DFT results

## SnCr2NiO6 in No. 146
SevenNet-0 (machine-learned potential) results
c44: 71.09 GPa
νH: 0.328
longitudinal wave speed cL in a polycrystal: 6.658 km/s
transverse sound velocity vt of the polycrystalline aggregate: 3.367 km/s
Debye temperature from elastic wave velocities: 507.4 K

## NdTiTe3 in Pnma
r2SCAN+rVV10 results
remark: 4f moments left out; the magnetic order is undecided
largest local moment: 0.91 μ_B
Js: 0.08 T
abs((N_↑ − N_↓)/(N_↑ + N_↓)) at EF: 90 %
lowest energy among non-FM spin configurations, referenced to FM: 1 meV per magnetic atom